DFT results

Q: What does DFT-r2SCAN give for Y7Fe2Se2 in Imm2 (remark: metallic, and in good metals electrons carry most of the heat)?
A: The ratio of bulk modulus to shear modulus is 1.70, the longitudinal wave velocity is 4.45 km/s, the speed of sound (transverse waves) is 2.55 km/s, the average speed of sound is 2.84 km/s, the ΘD is 288 K and the minimum phonon thermal conductivity is 0.62 W/(m K).